{"formula": "cotunnite-type ZrO2", "sg": "Pnma", "xc": "r2SCAN+D3(BJ)", "volume of the conventional unit cell [Å³]": 120.2, "number of atoms in the cell": 12}
{"formula": "HfZrN", "sg": "Pmn21", "xc": "r2SCAN+SOC", "volume of the conventional unit cell (Z = 2) [Å³]": 94.26}
{"formula": "Zn3SSeTe", "sg": "Cm, No. 8", "xc": "GGA-PBE", "volume of the conventional unit cell [Å³]": 289.8, "number of formula units Z": 2}
{"formula": "GaHf2NbO8", "sg": "I-4, No. 82", "xc": "GGA-PBEsol", "volume of the conventional unit cell (Z = 2) [Å³]": 254.8}
{"formula": "ilmenite-type CoTiO3", "xc": "GGA-PBE", "volume of the conventional unit cell (hexagonal axes, 30 atoms) [Å³]": 310.7, "volume per atom [Å³]": 10.36}
{"formula": "PdMnNi3", "sg": "Imm2, No. 44", "xc": "r²SCAN", "volume of the conventional unit cell (10 atoms) [Å³]": 121.6, "volume per atom [Å³]": 12.16}
{"formula": "NpPSe", "sg": "P4/nmm, No. 129", "xc": "LDA", "volume of the conventional unit cell (6 atoms) [Å³]": 114.9}
{"formula": "Li8YMg48Sc7O64", "sg": "I4/mmm", "xc": "r²SCAN", "volume of the conventional unit cell [Å³]": 2417, "number of atoms in the cell": 256}
{"formula": "Ca2N2I", "sg": "C2/c, No. 15", "xc": "GGA-PBEsol", "volume of the conventional unit cell (Z = 4) [Å³]": 386.4}
{"formula": "SrHf2CoP4", "sg": "P21/m, No. 11", "xc": "r2SCAN+rVV10", "volume of the conventional unit cell (Z = 4) [Å³]": 592.3}
{"formula": "Ga4AlSb5", "sg": "Imm2, No. 44", "xc": "HSE06", "volume of the conventional unit cell [Å³]": 580.4, "number of formula units Z": 2}
{"formula": "AgGaSeTe", "sg": "I212121, No. 24", "xc": "LDA", "volume of the conventional unit cell [Å³]": 427.0, "number of atoms in the cell": 16}
{"formula": "zircon-type ScVO4", "sg": "I41/amd", "xc": "GGA-PBEsol", "volume of the conventional unit cell [Å³]": 278.5, "number of atoms in the cell": 24}
{"formula": "BaHf(BO3)2", "sg": "R-3", "xc": "r2SCAN0", "volume of the conventional unit cell (hexagonal axes, Z = 3) [Å³]": 387.0}
{"formula": "MgFe2O4", "sg": "R-3m, No. 166", "xc": "r²SCAN", "volume of the conventional unit cell (hexagonal axes, Z = 3) [Å³]": 235.4}
{"formula": "La2Ag3AuSi4", "sg": "C222, No. 21", "xc": "GGA-PBEsol", "volume of the conventional unit cell [Å³]": 381.1, "number of atoms in the cell": 20, "volume per atom [Å³]": 19.05}